Computed values

Crystal  Symmetry  System  Theory  Result  measured
KMnH$_{3}$  P6$_{3}$/mmc  -  r2SCAN meta-GGA  magnetization M 0.75 μB/atom  -
TaW2  P-3m1  -  r2SCAN meta-GGA  magnetization M 0.00 μB/atom  -
In4TeSeS2  Pm  -  HSE06@PBE  calculated minimum direct band gap 1.067 eV  -
CsICl2  Pnma  -  r2SCAN+rVV10  pressure coefficient of the mean refractive index 65.08 10⁻³ per GPa; stress-optical constant C$_{max}$ 45.5 per TPa; largest longitudinal-mode acousto-optic figure of merit 145.01 10⁻¹⁵ s³/kg; largest Brillouin scattering figure of merit n⁷p²/ρv 1565.3 10⁻⁹ m² s/kg  -
AlBP$_{2}$  P3m1  under biaxial strain of +1% in the (11-20) plane, other dimensions fixed  r2SCAN meta-GGA  calculated bandgap energy 0.56 eV  -
BPSe$_{4}$  I-4  -  DFT (PBE)  ΔH$_{f}$ -0.08 eV per atom  -
alpha-PbO2-type TiO$_{2}$  -  -  HSE06 hybrid DFT  ΔH$_{f}$ -3.18 eV per atom  TiO2 (phase not stated): formation enthalpy = -224.6 kcal/mol
TiP-type HfP  -  (11-20)-oriented surface, t$_{film}$ = 7.3 Å  DFT (PBEsol)  surface energy γ 1.93 J/m^2  -